First-principles data

Compound	Symmetry	Case	Functional	Result
BaIn3Sn	I4mm	wavelength: 250, thickness: 10	DFT-PBEsol	smallest principal plasma frequency ħω_p 2.05 eV; intermediate principal plasma energy normalized to the largest 1; reflectance (250 nm) 67 %; plasmonic quality factor −ε1/ε2 at 250 nm 1.46; CIE 1976 lightness (L*) 85; a* (+ red, − green) -1
Y2IrBr2	P63/mmc	-	DFT-r2SCAN	smallest principal plasma frequency ħω_p 0.45 eV; flat-surface solar absorptance 67 %; plasmonic quality factor −ε1/ε2 at 633 nm 0.00; reflectance (633 nm) 19 %; luminous transmittance in daylight (10 nm film) 59 %